Computed values

At the DFT-r2SCAN level, CoB (Cmcm, orthorhombic) shows a lowest ω_opt(Γ) (< 0 if imaginary) of 197.3 1/cm, an orientation-averaged linear thermal expansion coefficient αL(300 K) of 7.014 10⁻⁶/K, a macroscopic Grüneisen parameter at 300 K of 1.710, a heat capacity Cp at 300 K of 36.44 J/(mol K) and an entropy (298.15 K) of 30.68 J/(mol K). In the lab, CoB (B27, Pnma) shows a heat capacity of 34.6 J/(mol K) (298 K). In the lab, CoB (Pnma) shows a standard entropy of 30.6 J/(mol K) (298 K).

At the DFT-r2SCAN level, Cu2GaBS4 (I-4, tetragonal) shows a phonon entropy Sph(50 K) of 16.8 J/(mol K), a phonon entropy Sph(100 K) of 58.4 J/(mol K), a phonon entropy Sph(200 K) of 137.6 J/(mol K), a phonon entropy Sph(298 K) of 200.0 J/(mol K), a phonon entropy Sph(600 K) of 326.4 J/(mol K) and a phonon entropy Sph(1000 K) of 424.8 J/(mol K).

At the DFT-r2SCAN level, Rh3Zn8 (C2/m) shows an energy above the convex hull of 48 meV atom⁻¹, an E_coh of 2.91 eV/atom, a D(EF) of 0.36 per eV per atom, a Sommerfeld parameter γ from the bare DOS at EF of 9.5 mJ/(mol K²) and a mass density of 9.29 g/cc.

At the DFT-r2SCAN level, NaPdPS4 (I4/mcm, tetragonal) shows a heat capacity at constant volume (50 K) of 46.2 J/(mol K), a heat capacity at constant volume (100 K) of 88.9 J/(mol K), a heat capacity at constant volume (200 K) of 133.0 J/(mol K), a heat capacity at constant volume (298 K) of 151.2 J/(mol K), a heat capacity at constant volume (600 K) of 168.0 J/(mol K) and a heat capacity at constant volume (1000 K) of 172.2 J/(mol K).

According to PBEsol+DMFT at 600 K with a fixed double counting, Sc3Co2Si3 (Cmcm, orthorhombic) has a magnetic-ion share of the DMFT DOS at the gap edge where that share is smaller (0 if gapless or if a wide band sets the gap) of 0.00 % and an electronic heat capacity coefficient by DMFT of 16.16 mJ/(mol K²).

At the DFT-r2SCAN level, Pd2Pt8Ga (C2/m, monoclinic) shows an energy above the convex hull of 14 meV atom⁻¹, an E_coh of 5.32 eV/atom, a D(EF) of 1.07 per eV per atom, a Sommerfeld parameter γ from the bare DOS at EF of 27.7 mJ/(mol K²), a mass density of 18.44 g/cc and a SOC-corrected formation energy of -0.170 eV/atom.

At the PBEsol+DMFT level, Co2Pt5Ni3 (C2/m, monoclinic) (under biaxial strain of -0.8% in the (001) plane) shows a Sommerfeld constant of 106.2 mJ/(mol K²).

According to DFT-r2SCAN, Co2PdGe2 (P4/mbm, tetragonal) has an energy above the convex hull of 141 meV atom⁻¹, an E_coh of 4.34 eV/atom, a D(EF) of 0.48 per eV per atom, a Sommerfeld parameter γ from the bare DOS at EF of 5.70 mJ/(mol K²) and a mass density of 9.63 g/cc.

According to DFT-r2SCAN, Ca2NiRhSi2 (P-4m2, tetragonal) has an energy above the convex hull of 55 meV atom⁻¹, an E_coh of 4.63 eV/atom, a D(EF) of 0.59 per eV per atom, a Sommerfeld parameter γ from the bare DOS at EF of 8.40 mJ/(mol K²) and a mass density of 4.34 g/cc.

According to PBEsol+DMFT, the (110) facet of Co4ZnGa3 (P4/mmm, tetragonal) (film thickness 4.0 Å) has a Sommerfeld constant of 105.68 mJ/(mol K²).

At the DFT-r2SCAN level, Sc6SnP2S3 (C2/m, monoclinic) shows an energy above the convex hull of 69 meV atom⁻¹, an E_coh of 5.31 eV/atom, a D(EF) of 0.34 per eV per atom, a Sommerfeld parameter γ from the bare DOS at EF of 9.6 mJ/(mol K²), a mass density of 3.90 g/cc and a SOC-corrected formation energy of -1.720 eV/atom.

At the DFT-r2SCAN level, NaSr3RhO6 (R-3c) shows a heat capacity at constant volume (50 K) of 38 J/(mol K), a heat capacity at constant volume (100 K) of 108 J/(mol K), a heat capacity at constant volume (200 K) of 192 J/(mol K), a heat capacity at constant volume (298 K) of 230 J/(mol K), a heat capacity at constant volume (600 K) of 262 J/(mol K) and a heat capacity at constant volume (1000 K) of 270 J/(mol K).

At the PBEsol+DMFT level, TiCuZn (P4mm, tetragonal) shows a Sommerfeld constant of 8.964 mJ/(mol K²).

According to r2SCAN+rVV10, Se61Ge30Te9 glass (remark: a learned potential made the glass) has a vibrational entropy at 300 K of 4.90 k_B per atom and a ZPE of 27.7 meV atom⁻¹.

At the DFT-r2SCAN level, Na5OsO6 (C2/m, monoclinic) shows a heat capacity at constant volume (50 K) of 34 J/(mol K), a heat capacity at constant volume (100 K) of 102 J/(mol K), a heat capacity at constant volume (200 K) of 197 J/(mol K), a heat capacity at constant volume (298 K) of 241 J/(mol K), a heat capacity at constant volume (600 K) of 282 J/(mol K) and a heat capacity at constant volume (1000 K) of 293 J/(mol K).

According to PBEsol+DMFT, ZrNiCu4 (F-43m, cubic) has a Sommerfeld constant of 4.854 mJ/(mol K²).

At the PBEsol+DMFT level, LuCu6Se8 (Fm-3m, cubic) shows a Sommerfeld constant of 8.07 mJ/(mol K²).

At the DFT-r2SCAN level, TiAuZnGa (Pmmm, orthorhombic) shows an energy above the convex hull of 41 meV atom⁻¹, an E_coh of 3.48 eV/atom, a D(EF) of 0.49 per eV per atom, a Sommerfeld parameter γ from the bare DOS at EF of 4.64 mJ/(mol K²), a mass density of 10.09 g/cc and a SOC-corrected formation energy of -0.392 eV/atom.

At the DFT-r2SCAN level, Ni2Pt3Cu (P4/mmm) shows an energy above the convex hull of 6 meV atom⁻¹, an E_coh of 5.18 eV/atom, a D(EF) of 0.82 per eV per atom, a Sommerfeld parameter γ from the bare DOS at EF of 11.52 mJ/(mol K²), a mass density of 16 g/cc and a SOC-corrected formation energy of -0.132 eV/atom.

According to DFT-r2SCAN, antiperovskite Mn3SnN (Pm-3m, cubic) has a phonon entropy Sph(50 K) of 10.0 J/(mol K), a phonon entropy Sph(100 K) of 42.0 J/(mol K), a phonon entropy Sph(200 K) of 100.0 J/(mol K), a phonon entropy Sph(298 K) of 142.0 J/(mol K), a phonon entropy Sph(600 K) of 224.0 J/(mol K) and a phonon entropy Sph(1000 K) of 286.0 J/(mol K).

According to r2SCAN+rVV10, quasi-harmonic to first order, at constant pressure, with the electrons' part, if any, Ta2Fe4ZnSi (P4/mmm, tetragonal) has a heat capacity at constant pressure at 300 K (r2SCAN) of 179.2 J/(mol K).

At the PBEsol, harmonic, at constant volume level, NaAu2Ga (Pnma) (element: Na) shows a constant-volume heat capacity at 298 K (PBEsol, harmonic approximation) of 96.4 J/(mol K).

According to PBEsol+DMFT, the (010) facet of PtNi2Ag3O6 (C2/m, monoclinic) (film thickness 9.0 Å) has a Sommerfeld constant of 29.78 mJ/(mol K²).

At the r2SCAN+rVV10 level, CsPd2Cl8 (P2/m, monoclinic) shows an energy above the convex hull of 77 meV atom⁻¹, an E_coh of 2.75 eV/atom, a D(EF) of 0.10 per eV per atom, a Sommerfeld parameter γ from the bare DOS at EF of 2.8 mJ/(mol K²) and a mass density of 3.37 g/cc.

At the DFT-r2SCAN level, NiPt3Si4 (P2_1/m, monoclinic) shows a Cp(300 K) of 184.0 J/(mol K), a specific heat capacity at 300 K of 0.244 J/(g K) and a Cel of 1.6 J/(mol K).

At the DFT-r2SCAN level, Mg(HSeO3)2 (P2_1/c, monoclinic) shows a heat capacity at constant volume (50 K) of 35 J/(mol K), a heat capacity at constant volume (100 K) of 79 J/(mol K), a heat capacity at constant volume (200 K) of 140 J/(mol K), a heat capacity at constant volume (298 K) of 176 J/(mol K), a heat capacity at constant volume (600 K) of 227 J/(mol K) and a heat capacity at constant volume (1000 K) of 250 J/(mol K).

At the DFT-r2SCAN level, Hf6RuSb2 (P-62m, hexagonal) shows an energy above the convex hull of 15 meV atom⁻¹, an E_coh of 6.05 eV/atom, a D(EF) of 0.64 per eV per atom, a Sommerfeld parameter γ from the bare DOS at EF of 13.50 mJ/(mol K²), a mass density of 12.45 g/cc and a SOC-corrected formation energy of -0.551 eV/atom.

At the DFT-r2SCAN level, La5Sn (C2/m) shows an energy above the convex hull of 54 meV atom⁻¹, an E_coh of 4.14 eV/atom, a D(EF) of 1.24 per eV per atom, a Sommerfeld parameter γ from the bare DOS at EF of 17.58 mJ/(mol K²), a mass density of 6.68 g/cc and a SOC-corrected formation energy of -0.316 eV/atom.

According to r2SCAN+U, CuCoO3 (R-3) has a phonon entropy Sph(50 K) of 1.5 J/(mol K), a phonon entropy Sph(100 K) of 10.0 J/(mol K), a phonon entropy Sph(200 K) of 39.0 J/(mol K), a phonon entropy Sph(298 K) of 69.5 J/(mol K), a phonon entropy Sph(600 K) of 141.5 J/(mol K) and a phonon entropy Sph(1000 K) of 201.5 J/(mol K).

At the DFT-r2SCAN level, MgRh2Al (Fm-3m) shows a lowest ω_opt(Γ) (< 0 if imaginary) of 200.9 1/cm, an orientation-averaged linear thermal expansion coefficient αL(300 K) of 9.003 10⁻⁶/K, a macroscopic Grüneisen parameter at 300 K of 1.740, a heat capacity Cp at 300 K of 91.08 J/(mol K) and an entropy (298.15 K) of 102.52 J/(mol K).

At the DFT-r2SCAN level, Rh7Ga (Fm-3m) shows an energy above the convex hull of 2 meV atom⁻¹, an E_coh of 5.30 eV/atom, a D(EF) of 0.91 per eV per atom, a Sommerfeld parameter γ from the bare DOS at EF of 17.20 mJ/(mol K²) and a mass density of 11.95 g/cc.

At the PET-OMAD-S (machine-learned potential) level, SrCaMgAsBi (Cmc2_1, orthorhombic) shows a lowest ω_opt(Γ) (< 0 if imaginary) of 42.91 1/cm, an orientation-averaged linear thermal expansion coefficient αL(300 K) of 16.89 10⁻⁶/K, a macroscopic Grüneisen parameter at 300 K of 1.272, a heat capacity Cp at 300 K of 121.85 J/(mol K) and an entropy (298.15 K) of 198.45 J/(mol K).